DFT results

Crystal, Symmetry, Case, Functional, Remark, Result
B2 Pu1, "P6/mmm, No. 191", -, r²SCAN, -, optical reflectivity R at 450 nm 51 %; optical reflectivity R at 550 nm 57 %; optical reflectivity R at 633 nm 57 %; optical reflectivity R at 650 nm 58 %
Fe5 Ni6 Rh1, "Cmmm, No. 65", -, r²SCAN, -, Fermi-level density of states 0.57 per eV per atom
Br2 C4 Cs2 N4 Pt1, "C2/c, No. 15", -, r²SCAN, -, V_zz(Cs) -3.96 ×10²¹ V/m²; Cs-site field-gradient asymmetry parameter 0.84; magnitude of C_Q(Cs) 0.329 MHz; highest NQR transition frequency for Cs 0.065 MHz; V_zz(Br) 67.4 ×10²¹ V/m²; Br-site field-gradient asymmetry parameter 0.03
TiAu2, I4/mmm, "Fe substituting for Ti, 1 in 9", OFR2, doubtful: it includes the strain energy of another functional's geometry, substitutional energy 1.86 eV